compound, space group, theory, result
CeNb6Cl18, R-3, r2SCAN+U, shortest Nb–Cl distance 2.44 Å; shortest Ce–Cl distance 2.78 Å
RbCrP2Se4S3, "C2, no. 5", r2SCAN+rVV10, shortest P–S distance 2.02 Å; shortest P–Se distance 2.18 Å; shortest Cr–S distance 2.43 Å; shortest Rb–S distance 3.46 Å